First-principles data

Within DFT-PBEsol, NbTiN2 in P4/nmm is found to have a unit cell volume (Z = 2) of 79.54 Å³.